DFT results

BaInGeF [P4/nmm] by r²SCAN+rVV10 -> mean atomic volume 23.7 Å3/atom
ordered PbCdS1.5Te0.5 [Cm, monoclinic], uniaxially strained by +0.8% along [010] by DFT (LDA) (remark: doubtful: it relaxed to a cell whose proportions differ from the given one's by over 8%) -> mean atomic volume 23.9 Å3/atom